[revPBE+D3] HfAu (P4/nmm, #129): unit cell volume (4 atoms) = 75.24 Å³
[r²SCAN] K2AgSbBr6 (Fm-3m, #225): unit cell volume (Z = 4) = 1379 Å³
[r2SCAN+rVV10] BiCuP2Se6 (R-3, #148): unit cell volume (hexagonal axes) = 1513 Å³, number of formula units Z = 6
[LDA] CdHgSTe (P3m1): unit cell volume (4 atoms) = 116.0 Å³
[r2SCAN+SOC] HfZr2TaN4 (P3m1, #156): unit cell volume (8 atoms) = 92.19 Å³, volume per atom = 11.52 Å³
[PET-OMat-S (machine-learned potential)] B11 TiAu: unit cell volume (Z = 2) = 68.50 Å³
[GGA-PBEsol] Hf8BC3N4 (R-3m, #166): unit cell volume (hexagonal axes) = 576.0 Å³, number of formula units Z = 3
[PET-OMat-S+D3(BJ) (machine-learned potential)] CsK2RhO2 (I4/mmm, #139): unit cell volume = 281.0 Å³, number of formula units Z = 2
[HSE] LaMg3(CN2)2F5 (Cm, #8): unit cell volume = 366.9 Å³, number of formula units Z = 2
[r²SCAN] LiAg2TaSe4 (P-42m, #111): unit cell volume (Z = 1) = 242.3 Å³, volume per atom = 30.28 Å³
[r2SCAN+U] LaFe2O5 (Pbam): unit cell volume = 392.3 Å³, number of atoms in the cell = 32, volume per atom = 12.26 Å³
[GGA-PBEsol] WIr3 (Pm-3m, #221): unit cell volume (4 atoms) = 57.47 Å³, volume per atom = 14.37 Å³